crystal  symmetry  case  functional  remark  result
Al₃HfZr  No. 5  (4,4) superlattice  r2SCAN  -  formation energy -0.53 eV per atom
CaGaH₅  No. 4  under biaxial strain of +3% in the (001) plane  r2SCAN+D3(BJ)  -  ΔE vs. the undeformed cell 4.643 meV per atom; mean in-plane stress σ_∥ (positive = tensile) 2.301 GPa
Pt₈Sc  No. 139  -  r2SCAN  -  interband ε_2 at 0.5 eV 107; interband ε_2 at 0.75 eV 74; interband ε_2 at 1 eV 49; interband ε_2 at 1.25 eV 37; interband ε_2 at 1.5 eV 28; interband ε_2 at 2 eV 21
Fe₆HfSn₆  No. 191  -  r2SCAN + spin-orbit coupling  -  MAE per unit volume -3.09 MJ/m³; magnetocrystalline anisotropy (MCA) -0.71 meV per magnetic atom
chalcopyrite MgSnAs2  I-42d  at 600 K  r2SCAN+rVV10  -  cutoff frequency for 50% of the phonon heat transport 34 1/cm; cutoff frequency for 90% of the phonon heat transport 86 1/cm
Cl₅Fr₂OW  No. 107  -  r2SCAN+U+rVV10  -  m_e* (DOS) 7.0 mₑ; conduction band effective density of states N_c at 300 K 4.7e+20 cm⁻³; energy separation to the next conduction band of the same spin 0.00 eV; hole mass 8.4 mₑ; m*_DOS,h 5.7 mₑ; effective density of states in the valence band at 300 K 3.4e+20 cm⁻³
VPt2 on InP(001)  -  -  r2SCAN  -  interface energy 0.69 J m-2
CuGaO₂  No. 33  electrons in the conduction band  r2SCAN + spin-orbit coupling  The undoped crystal's own electrons and holes change the coefficient by 10 μV/K or more up to 10¹⁹ per cm³ at 600 K and up to 10¹⁹ at 900 K, and the second set's often at heavier doping and lower temperature too. Those values hang on the gap, and on giving electrons and holes the same relaxation time. r2SCAN usually makes a gap too narrow. HSE06 gives these bands a gap of 1.53 eV  900 K Seebeck coefficient when doped to 1e+18 carriers per cubic centimeter -291 μV K⁻¹; 900 K Seebeck coefficient when doped to 1e+19 carriers per cubic centimeter -284 μV K⁻¹; 900 K Seebeck coefficient when doped to 1e+20 carriers per cubic centimeter -212 μV K⁻¹; 900 K Seebeck coefficient when doped to 1e+21 carriers per cubic centimeter -67 μV K⁻¹
wurtz-stannite CdLi₂S₄Si  -  electrons in the conduction band  r2SCAN + spin-orbit coupling  -  600 K Seebeck coefficient when doped to 1e+18 carriers per cubic centimeter -446 μV K⁻¹; 600 K Seebeck coefficient when doped to 1e+19 carriers per cubic centimeter -254 μV K⁻¹; 600 K Seebeck coefficient when doped to 1e+20 carriers per cubic centimeter -100 μV K⁻¹
Au₅In  No. 189  -  HSEsol  -  calculated band gap 0.00 eV
InPdY  No. 189  -  r2SCAN  -  interband ε_2 at 3 eV 11; interband ε_2 at 5 eV 6.8
CeCs₃O₆Sr₂  No. 12  -  HSE06  -  maximum magnitude of the atomic-sphere moment μ(O) 0.23 μ_B
Ca3Co(CN)3  P63/m  -  r2SCAN  -  effective mass of electrons 0.91 mₑ
LaCoRuSi2  I-4m2  -  r2SCAN  -  colour parameter L* 72; color coordinate a* 3; CIELAB b* -1; metric chroma C*_ab 4
Al₇N₈Y  No. 8  electrons in the conduction band  HSE06 + spin-orbit coupling  -  900 K Seebeck coefficient when doped to 1e+18 carriers per cubic centimeter -481 μV K⁻¹; 900 K Seebeck coefficient when doped to 1e+19 carriers per cubic centimeter -286 μV K⁻¹; 900 K Seebeck coefficient when doped to 1e+20 carriers per cubic centimeter -116 μV K⁻¹
AgCd₂S₂Se₂Tl(100) surface  No. 42  -  r2SCAN  -  specific surface energy 0.36 J m-2
ordered CdTe₀.₂₅Se₀.₇₅  No. 25  -  r2SCAN+rVV10  -  average Bader volume of Cd 22.8 Å^3; average Bader volume of Te 42.9 Å^3; average Bader volume of Se 35.0 Å^3
CeSb₃V  No. 57  -  r2SCAN+rVV10  -  Ce-projected spin moment magnitude from a calculation with spin-orbit coupling 0.90 μ_B; V-projected spin moment magnitude from a calculation with spin-orbit coupling 2.01 μ_B; net spin moment with SOC 0.43 μB per formula unit
inverse spinel O₄SnZn₂  No. 74  neutral vacant Zn site (Va_Zn), Wyckoff position 4c at (0.25, 0.25, 0.25), Zn-rich limit  r2SCAN  -  ΔE_f 5.69 eV
CoErSi₂  No. 63  -  r2SCAN  -  Er 5d PDOS per atom integrated over occupied states 2.3; barycentre of the filled part of the Er 5d band referenced to the Fermi energy -3.03 eV; Co 3d PDOS per atom integrated over occupied states 8.1; barycentre of the filled part of the Co 3d band referenced to the Fermi energy -1.79 eV; Si 3p PDOS per atom integrated over occupied states 2.9; barycentre of the filled part of the Si 3p band referenced to the Fermi energy -3.74 eV
Ac₃K₄LaTe₈  No. 166  -  r2SCAN+rVV10  -  E_hull 2 meV per atom; cohesive energy E_c 4.22 eV per atom; density 5.16 g/cm3; E_form (SOC) -1.748 eV per atom
KNa₂O₄Sb  No. 13  -  PBEsol  -  magnetic moment per atom 0.00 μ_B/atom
HfTiMn2Cu8Ga4  I4/mmm  -  r2SCAN  -  volume 13.5 Å³ per atom
Br₂Cl₂Fr₂Pb  No. 139  -  r2SCAN+rVV10  -  E_hull 1 meV per atom; density 5.10 g/cm3; E_form (SOC) -1.736 eV per atom
AsCs₃Nb₂Se₁₁  No. 9  -  r2SCAN+D3  -  formation energy -0.89 eV per atom
Bi₅CuS₈  No. 216  -  r2SCAN+rVV10  -  volume 26.4 Å³ per atom
Cd₂MgS₃  No. 44  -  r2SCAN  -  Fröhlich polaron constant α of conduction electrons 0.724; binding energy of the electron polaron 29 meV; e⁻ polaron eff. mass 0.24 mₑ; hole–LO-phonon Fröhlich coupling α_h 1.51; E_b (hole polaron) 60 meV; effective longitudinal optical phonon frequency 39 meV
BaCaCd₄  No. 191  -  PBEsol with the coupling to phonons  -  γ 22.21 mJ/(mol K²)
As₇BGa₅In  No. 160  -  r2SCAN  -  unit-cell edge length a 3.971 Å; c lattice constant 68.51 Å; density 5.319 g/cm3; ⟨d_NN⟩ 2.389 Å; shortest Ga nearest-neighbour distance 2.430 Å; longest Ga–neighbour distance in the first coordination sphere 2.448 Å
tetragonal YSi₂(001) contact on cubic SrO(100), lattice match 2  -  -  r2SCAN+rVV10 with HSE06 band edges  this method failed a lab check: a barrier's change between two metals on one substrate  n-type SBH 1.55 eV; p-type SBH 3.22 eV
KY2AgS4  Cmcm  -  r2SCAN  -  mean energy of the filled sulfur 3p states measured from the valence band edge -2.39 eV
B₂Ir₂K  No. 139  -  r2SCAN  -  B_0 74 GPa